Computed values

HfCu4In [F-43m] by r2SCAN => volume of the unit cell 344.9 Å³, number of atoms in the cell 24
SrAg2Pb2 [P4/nmm] by r2SCAN+rVV10+SOC => unit cell volume 268.6 Å³, number of formula units Z 2
Ca2Ag7AuP4 [Pm] by r2SCAN => unit cell volume (Z = 1) 261.6 Å³
Cu3ScS3 [R-3] by r2SCAN => unit cell volume (hexagonal axes, 42 atoms) 681.2 Å³, volume per atom 16.22 Å³
In4N2PAs [P3m1] by MS1 => cell volume V 168.6 Å³, number of atoms in the cell 8
Li2Ca4HgCd [R-3m] by PBE+D3 => cell volume V (hexagonal axes, 24 atoms) 660.4 Å³, volume per atom 27.51 Å³
HfZrTi2Mn2Ru2 [P-4m2] by PBEsol => cell volume 117.9 Å³, number of atoms in the cell 8, volume per atom 14.74 Å³
ZrTa2Ga9 [C2/m] by SevenNet-0 (machine-learned potential) => cell volume V 398.6 Å³, number of atoms in the cell 24